First-principles data

| Crystal | Symmetry | System | Theory | Remark | Result |
|---|---|---|---|---|---|
| Na2Se3 | Cmc21 | - | r2SCAN+rVV10 | - | net magnetic moment 0.00 μB/atom |
| Li₄Cu₄P₃ | P3̄m1 | (0001) facet | DFT-r2SCAN | - | surface energy 0.42 J/m2 |
| Ag₄Ni₃MnO₈ | R3̄m | - | DFT-r2SCAN | - | formation energy -1.00 eV/atom |
| CdHfF₆ | R3̄ | - | r2SCAN+U | - | net magnetic moment 0.00 μB/atom |
| Ru | - | biaxial ε_∥ = -3%, (101̄0) plane | GFN1-xTB (tight binding) | - | lowest optical phonon at the zone centre (negative if imaginary) 174.2 cm⁻¹ |
| Tl₂Te₂Br | I4/mmm | - | r2SCAN+rVV10 | - | volume 33.9 Å³/atom |
| BaYCuSe₃ | Cmcm | - | DFT-HSE06 | - | calculated least direct gap 2.10 eV |
| SrCu₂Te₂ | Pnma | - | DFT-r2SCAN | - | volume 24.6 Å³/atom |
| Pb₃I₂Cl₄ | R3̄m | - | DFT-r2SCAN | - | electronic permittivity 4.76 |
| Cs₃V₂Br₉ | P6₃/mmc | - | r2SCAN+U+rVV10 | - | formation energy -1.55 eV/atom |
| AgCuSn₂ | P3m1 | - | DFT-PBEsol | doubtful | mean Fermi velocity 9.110 10⁵ m/s |
| LaAlSi | I4₁md | - | DFT-r2SCAN | - | density 4.67 g/cm³; energy above competing phases -54 meV/atom; states at Fermi level 0.11 per eV per atom |